Calculated properties

compound	symmetry	method	linear specific heat coefficient γ [mJ/(mol K²)]
NiSc₂As	Amm2, No. 38	PBEsol+DMFT	5.360